compound	symmetry	theory	result
CsSeH	I4/m	r²SCAN	unit-cell volume (24 atoms) 694.8 Å³; volume per atom 28.95 Å³
Ta6Cr5Mn	Immm	r²SCAN	unit cell volume 348.7 Å³; number of formula units Z 2
monoclinic Al₆NbW	C2/m	r²SCAN	unit cell volume 244.4 Å³; number of formula units Z 2
CsKNa2Se2	P4mm	GGA-PBEsol	unit cell volume (6 atoms) 185.1 Å³; volume per atom 30.85 Å³
rhombohedral AlNiO₆Sc₂	R3	CHGNet 0.3.0 (machine-learned potential)	unit cell volume (hexagonal axes) 314.2 Å³; number of formula units Z 3
tetragonal Ni₄Rh	I4/m	r²SCAN	conventional cell volume (10 atoms) 113.1 Å³
monoclinic ReS₅SeTa₂	Cm	r2SCAN+rVV10	unit cell volume (18 atoms) 344.0 Å³
rhombohedral CaEu₃N₂Pd	R3m	r²SCAN	cell volume (hexagonal axes, Z = 3) 463.1 Å³
orthorhombic Ge₂Si	C222₁	GFN1-xTB (tight binding)	cell volume V 519.3 Å³; number of formula units Z 8; volume per atom 21.64 Å³
cubic Cd₂O₇Ta₂	Fd-3m	GGA-PBE	conventional cell volume (Z = 8) 1146 Å³
tetragonal As₃Cd₃Cs₂	P4/nmm	r²SCAN	cell volume V (Z = 2) 490.2 Å³
trigonal NbO₉VW	P3m1	r²SCAN	unit cell volume (Z = 1) 167.3 Å³
TaNbS	P4/nmm	r2SCAN+rVV10	unit cell volume 103.0 Å³; number of formula units Z 2
trigonal CsK₃Se₂	P-3m1	r²SCAN	unit cell volume (12 atoms) 493.2 Å³; volume per atom 41.10 Å³
SnSiO4	C2	GGA-PBE	volume of the conventional unit cell 467.1 Å³; number of atoms in the cell 24
cubic Ir₂ZnZr	Fm-3m	optB88-vdW	volume of the conventional unit cell (Z = 4) 256.1 Å³
orthorhombic Cu₂RbS₄Ta	Ama2	HSE	volume of the unit cell 815.7 Å³; number of formula units Z 4
cubic CuNi₄Sc	F-43m	r²SCAN	unit-cell volume (Z = 4) 294.5 Å³
orthorhombic K₂PdS₂	Immm	r²SCAN	unit cell volume 241.7 Å³; number of formula units Z 2
cubic Ag₂Mg₃Se₄	P-43m	LAK	volume of the unit cell 236.7 Å³; number of formula units Z 1
cubic Na₃Zn	Fm-3m	r²SCAN	cell volume V (16 atoms) 438.2 Å³; volume per atom 27.39 Å³
Cd6Mg5HgS6Te6	P31m	PET-OMat-S+D3(BJ) (machine-learned potential)	unit cell volume 692.3 Å³; number of atoms in the cell 24
triclinic As₆Cu₂GePb₃	P1	r²SCAN	volume of the unit cell (Z = 1) 312.1 Å³; volume per atom 26.01 Å³
rhombohedral LaO₆RuSr₂	R-3	optB88-vdW	conventional cell volume (hexagonal axes, 30 atoms) 450.9 Å³